Calculated properties

K<sub>Ba</sub> in As<sub>2</sub>Ba<sub>3</sub>O<sub>16</sub>P<sub>4</sub> [#15] (8f position, fractional coordinates 0.21, 0.07, 0.77, synthesis conditions most favouring the defect) was studied in r2SCAN with HSE06 band edges (remark: further charges may be stable), where its formation energy for E<sub>F</sub> in the middle of the band gap equals -0.41 eV. Ca<sub>4</sub>O<sub>6</sub>Rh [#167] (600 K) was studied in DFT (r2SCAN), where its ω at 50% κ<sub>ph</sub> accumulation equals 87 cm-1 and its ω at 90% κ<sub>ph</sub> accumulation equals 286 cm-1. Within r2SCAN+rVV10, C<sub>12</sub>H<sub>17</sub>NO<sub>3</sub> [#2] is found to have an effective mass of holes at 7° to the bc-plane normal of 8.6 m_0 and a m<sub>h</sub>* (16° from c*) of 22 m_0. Within r2SCAN + spin-orbit coupling, zirconium monochloride (ZrCl) [#166] (remark: The undoped crystal's own electrons and holes change the coefficient by 10 μV/K or more up to 10²⁰ per cm³ at 300 K, up to 10²⁰ at 600 K and up to 10²¹ at 900 K, and the second set's often at heavier doping and lower temperature too. Those values, of which some even have their sign reversed, hang on the overlap, and on giving electrons and holes the same relaxation time. r2SCAN can close a real gap. HSE06 gives these bands no gap) is found to have an intrinsic Seebeck coefficient along the a axis at room temperature of -38 μV K⁻¹, an intrinsic Seebeck coefficient along the a axis at 600 K of -43 μV K⁻¹, an intrinsic Seebeck coefficient along the a axis at 900 K of -46 μV K⁻¹, an undoped c-axis Seebeck coefficient at room temperature of -74 μV K⁻¹, an undoped c-axis Seebeck coefficient at 600 K of -113 μV K⁻¹ and an undoped c-axis Seebeck coefficient at 900 K of -144 μV K⁻¹. GeS<sub>3</sub>Se<sub>4</sub>Y<sub>8</sub> [#166] was studied in DFT (r2SCAN) (remark: metallic, and in good metals electrons carry most of the heat), where its Pugh's ratio B/G equals 1.65, its longitudinal wave speed c<sub>L</sub> equals 5.34 km s⁻¹, its transverse sound velocity equals 3.09 km s⁻¹, its average elastic wave velocity v<sub>m</sub> equals 3.43 km s⁻¹, its θ<sub>D</sub> equals 358 K and its minimum lattice thermal conductivity κ<sub>min</sub> equals 0.79 W/m-K. Within r2SCAN with HSE06 band edges, Al<sub>Ca</sub> in Al<sub>2</sub>As<sub>4</sub>Ca<sub>3</sub> [#15] (Wyckoff 4e, x = 0, y = 0.1, z = 0.25) is found to have a ZPL for capture of a valence-band hole (initial charge state 0) of 0.89 eV, a relaxation energy E<sub>rel</sub> (hole capture, initial charge 0) of 0.30 eV, a mean phonon energy of the q → q + 1 hole-capture transition with q = 0 of 24 meV, a lower limit on the Huang–Rhys factor for hole capture by a center of charge 0 of 12.9, a classical NMP hole-capture barrier (initial charge state 0) of 0.29 eV and a PL band maximum ħω_max for radiative capture of a VBM hole in charge state 0 of 0.59 eV. Within r2SCAN+rVV10, IrIn<sub>6</sub>Se<sub>2</sub>S [P1] is found to have an atomic volume of 26.9 Å³ per atom. Within DFT (r2SCAN), CuGaSc<sub>4</sub> [#8] is found to have a ρλ along the worst axis of 88.3 ×10⁻¹⁶ Ω m² and a spin polarisation of the current of -5 %. Within r2SCAN+rVV10 shifted to the HSE06 gap, Rb<sub>3</sub>SbSe<sub>4</sub> [#217] is found to have a direct absorption coefficient at 589 nm of 0.00 per μm and a theoretical maximum power conversion efficiency of a 0.5 μm thick solar cell from direct absorption of 6.0 %. Within r2SCAN+rVV10, C<sub>15</sub>H<sub>13</sub>ClN<sub>2</sub>S [#2] is found to have an average Bader volume per C atom of 10.1 Å^3, an average Bader volume per H atom of 6.2 Å^3, an average Bader volume per N atom of 13.1 Å^3, an average Bader volume per S atom of 27.1 Å^3 and an average Bader volume per Cl atom of 31.2 Å^3. Au<sub>7</sub>Zn<sub>3</sub> [#12] was studied in DFT (r2SCAN), where its intensity reflection coefficient at 450 nm equals 55 %, its intensity reflection coefficient at 550 nm equals 67 %, its intensity reflection coefficient at 633 nm equals 78 % and its intensity reflection coefficient at 650 nm equals 81 %. a (110)-oriented tetragonal tungsten disilicide surface (WSi<sub>2</sub> termination above WSi<sub>2</sub>) was studied in DFT (r2SCAN), where its mean in-plane tensile surface stress equals 2.4 N/m.